| compound | space group | functional | remark | result |
|---|---|---|---|---|
| HoIr2 | Fd-3m | r2SCAN+rVV10 | - | volume of the conventional unit cell 418.6 Å³; number of formula units Z 8 |
| EuMg2Si2 | Fmmm, no. 69 | DFT (r2SCAN) | - | volume of the conventional unit cell 427.1 Å³; number of formula units Z 4 |
| CaB2C6 | Fmm2 | DFT (r2SCAN) | - | volume of the conventional unit cell (Z = 4) 410.0 Å³; volume per atom 11.39 Å³ |
| MgSeO3 (magnesium selenite) | P-1, no. 2 | r2SCAN+rVV10 | - | volume of the conventional unit cell (10 atoms) 117.7 Å³ |
| LiZn3 | P-3m1 | DFT (r2SCAN) | - | volume of the conventional unit cell 117.9 Å³; number of atoms in the cell 8 |
| CdTiSb2 | R3m, no. 160 | SevenNet-0 (machine-learned potential) | doubtful: it relaxed to a cell whose proportions differ from the given one's by over 8% | volume of the conventional unit cell (hexagonal axes) 313.3 Å³; number of formula units Z 3 |
| La2VAlO6 | P4/mmm | DFT (PBEsol) | - | volume of the conventional unit cell 111.3 Å³; number of atoms in the cell 10 |
| MgAg2GeS4 | I-42m, no. 121 | hybrid DFT (HSE06) | - | volume of the conventional unit cell (Z = 2) 361.6 Å³ |
| Ca2PdZrO6 | C2/m, no. 12 | DFT (r2SCAN) | - | volume of the conventional unit cell (20 atoms) 238.8 Å³ |
| Lu7HfW8O32 | C2, no. 5 | hybrid DFT (HSE06) | - | volume of the conventional unit cell (96 atoms) 1121 Å³ |
| LuTaRu6B | F-43m, no. 216 | DFT (r2SCAN) | - | volume of the conventional unit cell (36 atoms) 510.5 Å³ |
| InB4P3As2 | Imm2, no. 44 | PET-OMAD-S (machine-learned potential) | - | volume of the conventional unit cell (20 atoms) 290.5 Å³ |
| LiZrRhPb | F-43m, no. 216 | DFT (r2SCAN) | - | volume of the conventional unit cell (16 atoms) 277.7 Å³ |
| Mg3Cd5SbN | P4mm, no. 99 | DFT (r2SCAN) | - | volume of the conventional unit cell (Z = 6) 1150 Å³ |
| Ge3Sb2S3Te3 | Cm, no. 8 | DFT (r2SCAN) | - | volume of the conventional unit cell 625.9 Å³; number of formula units Z 2 |
| K3Ag3Bi2 | R-3m, no. 166 | DFT (r2SCAN) | - | volume of the conventional unit cell (hexagonal axes, Z = 3) 770.7 Å³ |
| SrZnPF | P4/nmm, no. 129 | DFT (PBE) | - | volume of the conventional unit cell 148.4 Å³; number of atoms in the cell 8; volume per atom 18.56 Å³ |
| YTl2BiSeS3 | Pm, no. 6 | r2SCAN+rVV10 | - | volume of the conventional unit cell (8 atoms) 216.0 Å³ |
| C15 HfZn2 | Fd-3m | DFT (PBE) | - | volume of the conventional unit cell 396.8 Å³; number of atoms in the cell 24; volume per atom 16.53 Å³ |
| Sc2O2ClBr | Pmm2, no. 25 | rVV10 | - | volume of the conventional unit cell 117.5 Å³; number of formula units Z 1 |
| Ca2Pd2Ru2SiGe3 | C2 | PET-OMat-S (machine-learned potential) | - | volume of the conventional unit cell (20 atoms) 365.1 Å³ |
| LiZn2InTe4 | I-4 | hybrid DFT (HSE06) | - | volume of the conventional unit cell 492.8 Å³; number of atoms in the cell 16; volume per atom 30.80 Å³ |
| LaAlPAs | P3m1, no. 156 | MACE-MPA-0 (machine-learned potential) | - | volume of the conventional unit cell 113.6 Å³; number of formula units Z 1; volume per atom 28.40 Å³ |
| Mn11RhSe12 | C2/m, no. 12 | r2SCANh | - | volume of the conventional unit cell 950.9 Å³; number of atoms in the cell 48; volume per atom 19.81 Å³ |